## BaZnO2 in Cmcm
the Bethe-Salpeter equation (on r2SCAN's bands) results
BSE-calculated electron–hole binding energy of the lowest-lying spin-singlet exciton: 0.451 eV
splitting between the lowest singlet and the first non-dark singlet: 288 meV
E(S$_1$) − E(T$_1$): 70.2 meV

## ilmenite CdTiO3 in R-3
the Bethe-Salpeter equation (on r2SCAN's bands) results
BSE-calculated electron–hole binding energy of the lowest-lying spin-singlet exciton: 0.582 eV
energy of the first bright exciton relative to the lowest singlet exciton: 0.000 meV
splitting between the lowest singlet and the first non-dark singlet: 0.000 meV
total oscillator strength of the lowest bright exciton: 0.18 per nm³
first bright exciton's oscillator strength in its most strongly absorbed polarisation: 0.3 per nm³
E(S$_1$) − E(T$_1$): 113.5 meV

## rhombohedral TlAg$_2$RhF$_6$ in R3, #146
the Bethe-Salpeter equation (on r2SCAN's bands) results
BSE-calculated electron–hole binding energy of the lowest-lying spin-singlet exciton: 2.258 eV
energy of the first bright exciton relative to the lowest singlet exciton: 1884 meV
E(S$_1$) − E(T$_1$): 546.5 meV